Calculated properties

| Formula | Space group | Theory | VB1–VB2 splitting [eV] |
|---|---|---|---|
| Ba3CdO9Ta2 | P-3m1, trigonal | r²SCAN | 0.00 |